{"compound": "Hf₄ZnN₂", "space_group": "Cmcm", "method": "r2SCAN meta-GGA", "interband ε_2 at 0.5 eV": 32, "interband ε_2 at 0.75 eV": 26, "interband ε_2 at 1 eV": 19, "interband ε_2 at 1.25 eV": 23, "interband ε_2 at 1.5 eV": 24, "interband ε_2 at 2 eV": 16}
{"compound": "Mg2VRh3", "space_group": "Cmmm", "method": "r2SCAN meta-GGA", "interband ε_2 at 3 eV": 23, "interband ε_2 at 5 eV": 6.8}
{"compound": "CrAl₂", "space_group": "Pnma", "method": "r2SCAN meta-GGA", "interband ε_2 at 0.5 eV": 84, "interband ε_2 at 0.75 eV": 58, "interband ε_2 at 1 eV": 40, "interband ε_2 at 1.25 eV": 35, "interband ε_2 at 1.5 eV": 32, "interband ε_2 at 2 eV": 22}
{"compound": "V₄GaC₂Sb", "space_group": "P6̄m2", "method": "r2SCAN meta-GGA", "interband ε_2 at 3 eV": 13, "interband ε_2 at 5 eV": 13}
{"compound": "Sc₆CN₂", "space_group": "C2/m", "method": "r2SCAN meta-GGA", "interband ε_2 at 0.5 eV": 19, "interband ε_2 at 0.75 eV": 13, "interband ε_2 at 1 eV": 14, "interband ε_2 at 1.25 eV": 19, "interband ε_2 at 1.5 eV": 15, "interband ε_2 at 2 eV": 8.7}
{"compound": "Mg₂Pd₈P", "space_group": "P4/mmm", "method": "r2SCAN meta-GGA", "interband ε_2 at 3 eV": 12, "interband ε_2 at 5 eV": 5.0}
{"compound": "Sr₂PdCu₂", "space_group": "C2/m", "method": "r2SCAN meta-GGA", "interband ε_2 at 0.5 eV": 50, "interband ε_2 at 0.75 eV": 31, "interband ε_2 at 1 eV": 23, "interband ε_2 at 1.25 eV": 17, "interband ε_2 at 1.5 eV": 13, "interband ε_2 at 2 eV": 11}
{"compound": "W8Mo", "space_group": "I4/mmm", "method": "r2SCAN meta-GGA", "interband ε_2 at 3 eV": 21, "interband ε_2 at 5 eV": 21}
{"compound": "BaPd₆Sn₄", "space_group": "P6̄m2", "method": "r2SCAN meta-GGA", "interband ε_2 at 0.5 eV": 83, "interband ε_2 at 0.75 eV": 57, "interband ε_2 at 1 eV": 43, "interband ε_2 at 1.25 eV": 25, "interband ε_2 at 1.5 eV": 14, "interband ε_2 at 2 eV": 12}
{"compound": "SrIrN", "space_group": "P42/mmc", "method": "r2SCAN meta-GGA", "interband ε_2 at 3 eV": 8.4, "interband ε_2 at 5 eV": 3.4}
{"compound": "ScAg₃Au₁₂", "space_group": "P4/mmm", "method": "r2SCAN meta-GGA", "interband ε_2 at 3 eV": 8.3, "interband ε_2 at 5 eV": 5.4}
{"compound": "YTiAs2", "space_group": "R-3m", "method": "r2SCAN meta-GGA", "interband ε_2 at 0.5 eV": 101, "interband ε_2 at 0.75 eV": 24, "interband ε_2 at 1 eV": 11, "interband ε_2 at 1.25 eV": 9.4, "interband ε_2 at 1.5 eV": 10, "interband ε_2 at 2 eV": 12}
{"compound": "Ba2RhZn", "space_group": "R3m", "method": "r²SCAN+rVV10", "interband ε_2 at 0.5 eV": 43, "interband ε_2 at 0.75 eV": 20, "interband ε_2 at 1 eV": 21, "interband ε_2 at 1.25 eV": 18, "interband ε_2 at 1.5 eV": 15, "interband ε_2 at 2 eV": 12}
{"compound": "SrPd₄Sn₁₂", "space_group": "Im3̄", "method": "r2SCAN meta-GGA", "interband ε_2 at 3 eV": 12, "interband ε_2 at 5 eV": 4.8}
{"compound": "Pd₂AuSn₂", "space_group": "P3m1", "method": "r2SCAN meta-GGA", "interband ε_2 at 0.5 eV": 52, "interband ε_2 at 0.75 eV": 31, "interband ε_2 at 1 eV": 28, "interband ε_2 at 1.25 eV": 27, "interband ε_2 at 1.5 eV": 32, "interband ε_2 at 2 eV": 22}
{"compound": "La3Cu4Zn2", "space_group": "C2/m", "method": "r2SCAN meta-GGA", "interband ε_2 at 3 eV": 7.9, "interband ε_2 at 5 eV": 5.3}